## hexagonal SnS (P63mc, hexagonal)
MACE-MPA-0 (machine-learned potential) results
remark: doubtful
energy relative to the Imm2 structure: 138.5 meV/atom